Simulation summary

crystal; space group; functional; result
rhombohedral MgLa2HfO6; R-3; DFT (LDA); "unit cell volume (hexagonal axes, Z = 3) 375.7 Å³; volume per atom 12.52 Å³"
GdC2; C2/m; hybrid DFT (HSE06); "unit cell volume 164.0 Å³; number of formula units Z 4; volume per atom 13.67 Å³"
tetragonal Hf3Zr3Ru4Ir2; P4/mmm; DFT-PBEsol; "unit cell volume 202.5 Å³; number of formula units Z 1"
SrBaZr2O6; P4/mmm; DFT (r2SCAN); "unit cell volume 145.9 Å³; number of formula units Z 1; volume per atom 14.59 Å³"
orthorhombic K2Pt8P; Amm2; DFT (r2SCAN); "unit cell volume 406.6 Å³; number of formula units Z 2; volume per atom 18.48 Å³"
cubic BaTiO3; Pm-3m; DFT-PBEsol; "unit cell volume (Z = 1) 63.25 Å³; volume per atom 12.65 Å³"
tetragonal CdGdPtGe2; I-4m2; hybrid DFT (HSE06); "unit cell volume 195.8 Å³; number of atoms in the cell 10"
wurtzite GaAs; P63mc; DFT-PBE; "unit cell volume 94.77 Å³; number of formula units Z 2"
triclinic Mg15AlSi15BAs24P8; P1; r2SCANh; unit cell volume (Z = 1) 1426 Å³
tetragonal Zr5Zn; P4/mmm; DFT-PBEsol; "unit cell volume (6 atoms) 125.2 Å³; volume per atom 20.87 Å³"
triclinic Na3AlO3; P-1; DFT (r2SCAN); "unit cell volume 185.4 Å³; number of formula units Z 2; volume per atom 13.24 Å³"
monoclinic Sn2C3Si3; Pm; DFT (r2SCAN); unit cell volume (8 atoms) 136.0 Å³